At the r2SCAN with HSE06 band edges level, a Nb-on-Hf substitution in m-hafnium oxide shows a ZPL (h⁺ capture at q = 0) of 3.62 eV, a relaxation energy for hole capture in charge state 0 of 0.76 eV, a mean phonon energy ħω for hole capture at q = 0 of 76 meV, a lower bound on the Huang–Rhys factor S for hole capture in charge state 0 of 10.0 and an Eem (radiative h⁺ capture, initial charge 0) of 2.86 eV. According to r2SCAN with HSE06 band edges, a Mn-on-Ga substitution in indium gallium zinc oxide (ZnInGaO4) [#160] (remark: further charges may be stable) has a zero-phonon line energy E_ZPL for capture of an electron by the defect with charge +1 of 1.97 eV, a Franck-Condon shift dFC for capture of an electron by a center of charge +1 of 0.98 eV, an average phonon energy for electron capture in charge state +1 of 75 meV, a lower-bound Huang-Rhys factor for capture of an electron by the defect with charge +1 of 13.2, a classical activation energy for non-radiative electron capture by a centre of charge +1 of 0.25 eV and an emission peak energy for radiative electron capture in charge state +1 of 0.99 eV. According to r2SCAN with HSE06 band edges, a Ce-on-Ge substitution in As4 Be2 Ge1 Si1 [#82] has a ZPL (h⁺ capture at q = -1) of 0.69 eV, a relaxation energy for hole capture in charge state -1 of 0.07 eV, an Eem (radiative h⁺ capture, initial charge -1) of 0.62 eV and an emission linewidth at 300 K for hole capture by the -1 charge state of 0.14 eV. At the r2SCAN with HSE06 band edges level, C on O's site in Bi2TeO6 [P21/c] (site 4e at 0.31 0.15 0.01) shows a ZPL (h⁺ capture at q = +3) of 2.65 eV, a relaxation energy for hole capture in charge state +3 of 1.76 eV, a mean phonon energy ħω for hole capture at q = +3 of 50 meV, an Eem (radiative h⁺ capture, initial charge +3) of 0.89 eV and an emission linewidth at 300 K for hole capture by the +3 charge state of 0.81 eV.